Computed values

Compound; Symmetry; System; Functional; Remark; ΔHf [eV per atom]
ZrPt2Ge3; Pm, #6; -; DFT (PBEsol); -; -0.39
Sc4SnAsTe2; P2/m, #10; -; DFT (r2SCAN); -; -1.25
BaTi11O20; P-1, #2; -; r²SCAN+U; -; -3.27
YAgSn; P6_3mc, #186; -; DFT (r2SCAN); -; -0.67
Th6CoTl2; P-62m; -; DFT (r2SCAN); -; -0.17
Rb2BaSn2Te4; C2/m, #12; -; r²SCAN+rVV10; -; -1.04
Hf3IrAl3Si2; P-62m; -; DFT (r2SCAN); -; -0.76
EuYbSn; P6_3/mmc, #194; -; DFT (r2SCAN); -; -0.74
Sr4SbTe2Br; I4/mmm, #139; -; r²SCAN+rVV10; -; -1.88
Rb2KAu3Sb2; R-3m, #166; -; r²SCAN+rVV10; -; -0.49
La2Rh2Pd2BiSbAs2; P4mm, #99; m/n superlattice, m = 1, n = 1; MS2; doubtful: it includes the strain energy of another functional's geometry; -0.98
La3Ga3Ge; Imm2; -; DFT (PBEsol); -; -0.71